Calculated properties

With r2SCAN with HSE06 band edges, we obtain for the H interstitial (H(i)) in tetragonal AlPd2Ti2Sb (#122) a transition level above valence band (+1/0) of 0.85 eV, a transition level below conduction band (+1/0) of 0.02 eV, a transition level above valence band (0/-1) of 0.86 eV and a transition level below conduction band (0/-1) of 0.01 eV. Calculations on the Si3Ge(112) (P-4m2) [diamond structure (110)]/AlInP2(112) (P-4m2) [zincblende (110)] heterojunction with r2SCAN+rVV10 (remark: not checked against measurements) yield a valence offset (film less substrate) of 0.66 eV and a conduction offset (film less substrate) of -0.69 eV. With r2SCAN, we obtain for Ca2ZnAl2 (Immm) a resistivity times mean free path along worst axis of 33.2 ×10⁻¹⁶ Ω m². With HSE06, we obtain for AcMoO4Br (C2/m) a theoretical least direct gap of 3.63 eV, a theoretical band gap with spin-orbit coupling of 3.34 eV and a theoretical least direct gap with spin-orbit coupling of 3.59 eV. With vdW-DF3-opt1, we obtain for the (010) surface of Zr2Ti2C3 (C2/m) (6.5 Å film) a theoretical band gap of 0.00 eV. With r2SCAN, we obtain for sillimanite-type lithium zinc fluorosulfate a rms displacement at 298 K (F, a) of 0.086 Å, a rms displacement at 298 K (F, b) of 0.108 Å and a rms displacement at 298 K (F, c) of 0.109 Å. Calculations on monoclinic vanadium oxytrifluoride (#14) with GW (G₀W₀@r2SCAN) yield a theoretical band gap of 7.08 eV. With r2SCAN, we obtain for tetragonal Pd12NbMg3 (#123) a states at the Fermi level of 0.85 per eV per atom. Calculations on Sr2CaAl2As4 (C2/m) with HSE06+SOC yield a undoped conductivity over relaxation time (600 K) of 0.0034 ×10¹⁸ per Ω m s and a undoped conductivity over relaxation time (900 K) of 0.079 ×10¹⁸ per Ω m s. Calculations on monoclinic lead cobalt tungstate (#12) with r2SCAN+U yield an energy above hull of 19 meV/atom and a density of 9.78 g/cm³. With rev-vdW-DF2, we obtain for tetragonal AgZn (#129) a theoretical band gap of 0.00 eV. In experiments on AgZn (phase not stated), the band gap is 0 eV (metallic, no gap). Calculations on tetragonal ZnBa3ON2 (#123) with r2SCAN yield a rms displacement along one axis at 0 K (Ba) of 0.040 Å, a rms displacement along one axis at 0 K (Zn) of 0.046 Å, a rms displacement along one axis at 0 K (O) of 0.079 Å and a rms displacement along one axis at 0 K (N) of 0.070 Å.